Formula, Functional, Remark, Result
interface between platinum(001) and barium oxide (001), r2SCAN+rVV10, this method failed a lab check: a work of adhesion's change between two substrates, work of separation 1.53 J/m²; work of adhesion (at most twice the metal's surface energy) 1.53 J/m²; contact angle 113 degrees
tantalum diarsenide (20-1)/niobium diarsenide (20-1), r2SCAN+rVV10, -, work of separation 2.73 J/m²; shortest distance across 2.44 Å; contact potential 0.0764 eV
"platinum(111)/trititanium aluminide (0001), coincidence cell 2", r2SCAN+rVV10, -, work of separation 5.94 J/m²; shortest distance across 2.40 Å; contact potential 1.52 eV
tetragonal lead titanate (210)/Cu2ZnSiTe4(001), r2SCAN+rVV10, -, work of separation 0.82 J/m²; shortest distance across 1.89 Å; interface dipole -0.15 eV
copper(111)/zirconium dodecaboride (111), r2SCAN+rVV10, -, work of separation 3.91 J/m²; shortest distance across 2.10 Å; contact potential -1.25 eV
P4/nmm BiOF(001) on F-43m TaRuSb(110), r2SCAN+rVV10, -, work of separation 0.98 J/m²; shortest distance across 2.03 Å; interface dipole -0.90 eV
indium(001)/iridium oxide (110), r2SCAN+rVV10, -, work of separation 2.36 J/m²; shortest distance across 2.19 Å; contact potential -2.16 eV
Fe(110) on TiO2(110) (brookite structure), r2SCAN+rVV10, this method failed a lab check: a work of adhesion's change between two substrates, work of separation 1.65 J/m²; work of adhesion (at most twice the metal's surface energy) 1.65 J/m²; contact angle 115 degrees
hexagonal zinc sulfide (10-10) [4H polytype]/krypton difluoride (101), r2SCAN+rVV10, -, work of separation 0.87 J/m²; shortest distance across 1.81 Å; interface dipole -0.66 eV
aluminum phosphide (111)A/Ag3PSe4(010), r2SCAN+rVV10, -, work of separation 1.11 J/m²; shortest distance across 2.40 Å; interface dipole -0.403 eV
I41md TaAs(103) on I41md NbAs(103), r2SCAN+rVV10, -, work of separation 2.30 J/m²; shortest distance across 2.74 Å; contact potential -0.0293 eV
"silver(100)/barium zinc fluoride (010), coincidence cell 2", r2SCAN+rVV10, this method failed a lab check: work of separation, work of separation 0.454 J/m²
palladium ditelluride (0001)/YPd3(100), r2SCAN+rVV10, -, work of separation 2.10 J/m²; shortest distance across 2.53 Å; contact potential 0.08 eV
P63mc AlN(0001)A on P-3m1 HfS2(0001), r2SCAN+rVV10, -, work of separation 1.21 J/m²; shortest distance across 1.70 Å; interface dipole -1.29 eV
copper(100)/tungsten carbide (10-10), r2SCAN+rVV10, -, work of separation 3.59 J/m²; shortest distance across 1.91 Å; contact potential -0.862 eV
interface between tin(100) and zinc fluoride (110), r2SCAN+rVV10, this method failed a lab check: a work of adhesion's change between two substrates, work of separation 0.510 J/m²; work of adhesion (at most twice the metal's surface energy) 0.505 J/m²; contact angle 98.6 degrees